DFT results

optB88-vdW run on RbLiH2I4 in I222, #23 finished: lowest optical phonon at the zone centre (negative if imaginary) = 20.71 cm⁻¹